tetragonal Sc-Mn-Ni compound Sc<sub>3</sub>MnNi<sub>2</sub> (P4/mmm) was studied in r2SCAN + spin-orbit coupling, where its orbital moments (spins along c, Ni) equals 0.009 μB.

Within r2SCAN meta-GGA, tetragonal Ba-Sr-Ca-Ag compound BaSrCaAg (P4mm) is found to have a cohesive energy of 2.31 eV/atom and a density of 3.75 g/cm³.

Sr3P2 (I-42d) (at 600 K) was studied in r2SCAN+rVV10, where its cubic forces at classical thermal displacements percent of harmonic equals 24, its four phonon percent of heat carrying phonons scattering equals 12 and its tunnelling percent of conductivity equals 40.

Within GAM, O substituting for N in LiCa2NSe (P4/mmm) (1 in 8) (remark: doubtful: it includes the strain energy of another functional's geometry) is found to have a substitution energy of -3.35 eV.